Simulation summary

Calculations on Sc3AsSe2 (space group C2/m) with r2SCAN meta-GGA yield an avg. Bader charge (Sc) of 1.62 e, an avg. Bader charge (As) of -1.90 e and an avg. Bader charge (Se) of -1.48 e.